Computed values

We ran DFT (r2SCAN) on chalcopyrite magnesium silicon phosphide (I4̄2d, #122) and found that its fixed-lattice dE_CBM/dT at room temperature is -0.09 meV/K, its zero-point shift ΔE_CBM excluding lattice expansion is -34 meV and its fixed-lattice ΔE_CBM(300 K) is -49 meV.
We ran DFT (r2SCAN) on PbTi₂O₅ (Pmmn, #59) and found that its fixed-lattice dE_CBM/dT at room temperature is -0.29 meV/K, its zero-point shift ΔE_CBM excluding lattice expansion is -222 meV and its fixed-lattice ΔE_CBM(300 K) is -276 meV.